DFT results

| Formula | Space group | Functional | Result |
|---|---|---|---|
| Hf6NiGe2 | No. 87 | r²SCAN | cell volume 677.9 Å³; number of formula units Z 4 |
| PdCu4 | No. 87 | r2SCAN+SOC | cell volume (Z = 2) 122.0 Å³ |
| BeHg2Zn2Se5 | I-4m2 | GGA-PBEsol | cell volume (Z = 2) 469.8 Å³ |
| Fe2Pd7 | No. 162 | r²SCAN | cell volume 130.3 Å³; number of atoms in the cell 9; volume per atom 14.48 Å³ |
| ordered KI0.8Br0.2 | No. 166 | r2SCAN+rVV10 | cell volume (hexagonal axes) 1238 Å³; number of atoms in the cell 30 |
| ScPt2In3 | R3m | WC | cell volume (hexagonal axes) 390.1 Å³; number of formula units Z 3 |
| nickel | - | r²SCAN | cell volume (4 atoms) 42.03 Å³ |
| KPtGa6 | No. 123 | r²SCAN | cell volume 158.2 Å³; number of atoms in the cell 8 |